At the HISS level, mitrofanovite Pt<sub>3</sub>Te<sub>4</sub> shows an electronic density of states near the Fermi level (within about 0.4 eV) of 0.257 states/eV per atom.
According to r²SCAN+rVV10, Fm-3m Al(111) on R-3c ZnCO3(10-14) (remark: this method failed a lab check: work of separation) has a work of separation W<sub>sep</sub> of 0.395 J/m^2.
According to r²SCAN+rVV10, GeH2SI2 (Cmc21) has a size of the H NMR quadrupolar coupling C<sub>Q</sub> of 0.135 MHz, a highest pure quadrupole resonance frequency of hydrogen of 0.105 MHz, an electric field gradient V<sub>zz</sub> at S of 13.2 ×10²¹ V/m², a η<sub>Q</sub>(S) of 0.99, a size of the S NMR quadrupolar coupling C<sub>Q</sub> of 22.1 MHz and a highest pure quadrupole resonance frequency of sulfur of 12.8 MHz.
According to r²SCAN+rVV10, CuAsS2 (Pnma) has a bulk elastic modulus of 46 GPa.
At the r²SCAN+rVV10 level, ScGe<sub>2</sub>(010) (Cmcm) on a RuAl(100) (Pm-3m) substrate shows a work of separation W<sub>sep</sub> of 5.09 J/m^2, a d<sub>min</sub> (film–substrate) of 2.36 Å and a contact potential V<sub>c</sub> of 0.55 eV.
At the r²SCAN level, SrHg<sub>2</sub> (P6/mmm, #191) shows a reflectivity for light of wavelength 450 nm of 48 %, a reflectivity for light of wavelength 550 nm of 56 %, a reflectivity for light of wavelength 633 nm of 67 % and a reflectivity for light of wavelength 650 nm of 68 %.
At the r²SCAN+rVV10 level, Ag<sub>3</sub>InGa<sub>2</sub>Se<sub>6</sub> (I-4, #82) (at a temperature of 300 K) shows an a-axis lattice thermal conductivity of 0.49 W/m-K, a lattice thermal conductivity along the b axis of 0.49 W/m-K and a LTC along the c-axis of 0.43 W/m-K.
According to r²SCAN, a Mn-on-Sn substitution in 4H-SnS<sub>2</sub> (site fraction 1/18) has a total spin moment m<sub>s</sub> of the cell of 3 μB and a maximum spin magnetic moment on a single atom of 3.219 μB.